DFT results

Y<sub>3</sub>Lu<sub>3</sub>Al<sub>2</sub>O<sub>2</sub> (Fmmm) by r²SCAN => unit cell volume (40 atoms) 806.2 Å³
KNa2Ni2N2 (Cmmm) by r2SCAN+rVV10 => cell volume (14 atoms) 241.5 Å³
BaLuAgSe<sub>3</sub> (Cmcm) by r²SCAN => volume of the conventional unit cell (Z = 4) 637.1 Å³
ScRhPtZn (F-43m) by r²SCAN => volume of the conventional unit cell (Z = 4) 242.9 Å³
yttrium bromide (YBr<sub>3</sub>) (C2/m) by rVV10 => cell volume 550.7 Å³, number of atoms in the cell 16
K<sub>2</sub>Hg(SeO<sub>3</sub>)<sub>2</sub> (R-3m) by r²SCAN => unit cell volume (hexagonal axes) 545.5 Å³, number of atoms in the cell 33
SnGeO<sub>4</sub> (I-4) by GGA-PBE => volume of the conventional unit cell 234.9 Å³, number of formula units Z 2
TlPbGaF6 (P3) by GGA-PBEsol => volume of the unit cell (9 atoms) 147.6 Å³